Co5PtS8 in F-43m was studied in DFT-r2SCAN, where its interband ε2 (0.5 eV) equals 33, its interband ε2 (0.75 eV) equals 51, its interband ε2 (1 eV) equals 22, its interband ε2 (1.25 eV) equals 13, its interband ε2 (1.5 eV) equals 14 and its interband ε2 (2 eV) equals 16.
Within r2SCAN+rVV10, Al₂LaBa₂As₄ in C2/m, no. 12 is found to have an interband ε2 (0.5 eV) of 14, an interband ε2 (0.75 eV) of 7.0, an interband ε2 (1 eV) of 3.8, an interband ε2 (1.25 eV) of 2.7, an interband ε2 (1.5 eV) of 2.2 and an interband ε2 (2 eV) of 4.7.
Within DFT-r2SCAN, Y2AuS in Cmcm is found to have an interband ε2 (0.5 eV) of 74, an interband ε2 (0.75 eV) of 36, an interband ε2 (1 eV) of 22, an interband ε2 (1.25 eV) of 17, an interband ε2 (1.5 eV) of 13 and an interband ε2 (2 eV) of 11.
Within DFT-r2SCAN, Ba4Ag3Sn in Pmm2 is found to have an interband ε2 (3 eV) of 6.7 and an interband ε2 (5 eV) of 4.5.
GaMoGe in Fdd2, no. 43 was studied in DFT-r2SCAN, where its interband ε2 (0.5 eV) equals 5.0, its interband ε2 (0.75 eV) equals 4.5, its interband ε2 (1 eV) equals 5.8, its interband ε2 (1.25 eV) equals 9.7, its interband ε2 (1.5 eV) equals 21 and its interband ε2 (2 eV) equals 22.
GaCu₃Pt₄ in P4/mmm, no. 123 was studied in DFT-r2SCAN, where its interband ε2 (3 eV) equals 11 and its interband ε2 (5 eV) equals 5.8.
Within DFT-r2SCAN, Mg6Ga5 in C2/m is found to have an interband ε2 (3 eV) of 9.4 and an interband ε2 (5 eV) of 2.0.
Within DFT-r2SCAN, AlGa₂Pd₄Sc in R3̄m, no. 166 is found to have an interband ε2 (0.5 eV) of 73, an interband ε2 (0.75 eV) of 25, an interband ε2 (1 eV) of 14, an interband ε2 (1.25 eV) of 12, an interband ε2 (1.5 eV) of 13 and an interband ε2 (2 eV) of 12.